Simulation summary

At the r2SCAN, of the electrons alone, at long wavelengths level, Cu2Se3Si [Cc, No. 9] shows an optical anisotropy Δn of 0.213 and a real part of the refractive index of 3.194. At the r2SCAN, of the electrons alone, at long wavelengths level, Ba2Zn5O7 [Pmn21] shows an optical anisotropy Δn of 0.027 and a real part of the refractive index of 2.051. At the r2SCAN, of the electrons alone, at long wavelengths level, Ba2O16Zr7 [R-3, No. 148] shows an optical anisotropy Δn of 0.060 and a real part of the refractive index of 2.144. At the r2SCAN, of the electrons alone, at long wavelengths level, Bi3SbTe6 [R3m, No. 160] shows an optical anisotropy Δn of 1.120 and a real part of the refractive index of 5.137. According to r2SCANh, of the electrons alone, at long wavelengths, AgAuK2S2 [C2/m, No. 12] has an optical anisotropy Δn of 0.418 and a real part of the refractive index of 1.918.